First-principles data

Cs4GeS6Si (#8), at 4 GPa by PET-MAD-S 1.6+D3(BJ) (machine-learned potential) (remark: without LO-TO splitting) -> ω_max(Γ) 598 cm⁻¹
C13H15ClMoO3 (#2) by r2SCAN+rVV10 shifted to the HSE06 gap -> long-wavelength refractive index 1.85, electronic part of the relative permittivity (εel) 3.41, 589 nm refractive index 1.91, long-wavelength Δn 0.103, birefringence (λ = 589 nm) 0.126, V-number 15
A15 Cr3Pt (Pm-3n) by WC -> density of states within about 0.2 eV of the Fermi energy 1.430 states/eV per atom
La8P3SbTe4 (#166) by r2SCAN+rVV10 -> La 5d orbital occupancy per atom 2.1, La 4f orbital occupancy per atom 0.2, centre of gravity of the occupied La 4f states with respect to the Fermi energy -2.22 eV, Sb 5s orbital occupancy per atom 1.4, centre of gravity of the occupied Sb 5s states with respect to the Fermi energy -9.24 eV, Sb 5p orbital occupancy per atom 3.6
Cd3Pb2STe4 (#160), on the lattice of Cd3Hg2STe4 by r²SCAN -> lowest zone-center optical phonon frequency (negative if imaginary) -31.68 cm⁻¹
Sc2HfRu3 (P4/mmm) by r²SCAN -> DOS(EF) 0.53 per eV per atom
CuLuS3Sr (#63), Cu(Lu) center, in the growth that favours it most by r2SCAN with HSE06 band edges (remark: further charges may be stable) -> defect formation energy of the -1 charge state for EF at the valence band edge 2.17 eV, defect formation energy of the -2 charge state for EF at the valence band edge 3.16 eV
La3S6Sc (#58), at 600 K by r²SCAN -> cubic anharmonic force as a percentage of the harmonic force at classical thermal displacements 22, percent 4-phonon contribution to τ⁻¹ of heat-carrying phonons 9, wave-like tunneling share of κL in percent 30